First-principles data

According to DFT (r2SCAN), F1 La1 Te1 (space group P6_3/mmc, no. 194) (at 300 K) has a lattice thermal conductivity (a) of 4.3 W/(m K), a lattice thermal conductivity (b) of 4.3 W/(m K) and a lattice thermal conductivity (c) of 5.3 W/(m K). At the r2SCAN+rVV10 with HSE06 band edges level, F on Se's site in Cd4Te3Se (space group R3m) (in the growth that favours it most) shows a formation energy with Fermi level at valence band top (charge +1) of 0.39 eV and a formation energy with Fermi level at valence band top (charge -1) of 2.50 eV. According to DFT (r2SCAN), Y2Cu6Ga (space group P-3m1) has a mean Bader basin volume (Y) of 15.1 Å³, a mean Bader basin volume (Cu) of 15.5 Å³ and a mean Bader basin volume (Ga) of 18.6 Å³. At the r2SCAN+rVV10 level, the LaPb3(100)/BaWO4(001) interface (remark: this method failed a lab check: work of separation) shows a work of separation of 0.617 J/m². According to DFT (r2SCAN), Hf2 In2 Ir3 (space group R-3m, no. 166) has a wavelength (dip in reflectance) of 420 nm and a reflectance (dip in reflectance) of 39 %. At the DFT (r2SCAN) level, Cs1 Ga1 Hg2 Te4 (space group I222, no. 23) shows a volume of 40 Å³/atom. At the DFT (r2SCAN) level, Pd4 Rh2 W1 (space group C2/m, no. 12) shows a colour CIELAB (L*) of 86, a colour CIELAB (a*) of -1, a colour CIELAB (b*) of -1 and a colour CIELAB (C*) of 2. According to DFT (r2SCAN), the (001) surface of Ga5 Pd1 (space group I4/mcm, no. 140) (outermost layer Ga, subsurface 2 Ga) has a work function of 4.8 eV.